Simulation summary

| formula | space group | theory | net moment per formula unit [μB] |
|---|---|---|---|
| Ti2RhCu2Ge2Si2 | Pnma | r2SCAN | 0.00 |
| Al2GeNi5 | I4/mmm | r2SCAN | 0.00 |